When ordered HgSi0.25Ge0.75 [#160] is calculated with HSE06 hybrid DFT, the conventional cell volume (hexagonal axes, 24 atoms) is 634.7 Å³ and the volume per atom is 26.45 Å³.

When Ge5PbSn6 [#156] is calculated with r2SCAN meta-GGA, the volume of the unit cell is 365.7 Å³ and the number of atoms in the cell is 12.

When AsPRu4Si2Sr2 [#38] is calculated with GGA-PBEsol, the unit cell volume is 354.5 Å³, the number of atoms in the cell is 20 and the volume per atom is 17.72 Å³.

When LaPt2B2C [I4/mmm] is calculated with r2SCAN meta-GGA, the volume of the unit cell is 162.2 Å³ and the number of atoms in the cell is 12.

When Cd2MgTe4Zn [#8] is calculated with PET-OMat-S (machine-learned potential), the unit-cell volume is 546.1 Å³ and the number of atoms in the cell is 16.

We ran r2SCAN meta-GGA on CoSSb [#198] and found that its unit-cell volume is 198.3 Å³, its number of formula units Z is 4 and its volume per atom is 16.53 Å³.

When selenospinel CuRh2Se4 is calculated with r2SCAN+rVV10, the unit cell volume is 1080 Å³, the number of formula units Z is 8 and the volume per atom is 19.28 Å³.

When SnGe2CSi8 [Cm] is calculated with r2SCAN meta-GGA, the unit-cell volume (24 atoms) is 471.4 Å³.

We ran WC on ordered Sn0.2Si0.8 [#160] and found that its cell volume V (hexagonal axes) is 688.3 Å³ and its number of atoms in the cell is 30.

We ran HSE06 hybrid DFT on MgHg2ZnTe4 [I-42m] and found that its unit cell volume is 532.2 Å³, its number of formula units Z is 2 and its volume per atom is 33.26 Å³.

We ran r2SCAN meta-GGA on chalcopyrite As2CdGe [#122] and found that its unit cell volume (16 atoms) is 404.2 Å³.

We ran r2SCAN meta-GGA on Nb4TaTe4 [#2] and found that its volume of the unit cell (18 atoms) is 413.1 Å³.

When pyrargyrite (Ag3S3Sb) is calculated with GGA-PBEsol, the volume of the unit cell (hexagonal axes, 42 atoms) is 893.4 Å³.

When AuInSSe [#160] is calculated with GGA-PBEsol, the unit-cell volume (hexagonal axes) is 243.8 Å³ and the number of formula units Z is 3.

When Al3N6ScY2 [#12] is calculated with GGA-PBE, the conventional cell volume is 266.1 Å³ and the number of atoms in the cell is 24.

When antifluorite Li2Te is calculated with r2SCAN meta-GGA, the cell volume is 276.4 Å³ and the number of atoms in the cell is 12.